| compound | symmetry | case | theory | result |
|---|---|---|---|---|
| delafossite CuFeO2 | R-3m | (01-15) surface, ending in half a plane of Cu over O | r2SCAN+U | m_loc of the uppermost Fe sites 3.88 μ_B |
| Ba2MnTeO6 | Fm-3m | (111) surface, ending in half a plane of Mn over BaO3 | r2SCAN+U | m_loc of the uppermost Mn sites 3.76 μ_B |
| (111)-oriented C15 GdFe₂ surface | - | terminated by half a plane of Fe, with Gd beneath | r2SCAN | m_loc of the uppermost Fe sites 2.78 μ_B; m_loc of the uppermost Gd sites 7.51 μ_B |
| (100)-oriented Co₃Ga surface | No. 59 | Co₃Ga-terminated, with Co₃Ga beneath | r2SCAN | m_loc of the uppermost Co sites 1.90 μ_B |
| (110)-oriented cubic Rb₂KFeF₆ surface | - | terminated by 2 F, with Rb₂KFeF₂ beneath | r2SCAN+U | m_loc of the uppermost Fe sites 4.04 μ_B |
| (110)-oriented Na₂TiCl₄ surface | No. 55 | Na-terminated, with Cl beneath | r2SCAN+U | m_loc of the uppermost Ti sites 1.56 μ_B |
| Ca2LuRuO6 | P21/c | (010) surface, ending in O over O and Ca | r2SCAN | m_loc of the uppermost Ru sites 1.37 μ_B |
| (001)-oriented CuMg₂O₃ surface | No. 12 | Mg-terminated, with O beneath | r2SCAN | m_loc of the uppermost Cu sites 0.53 μ_B |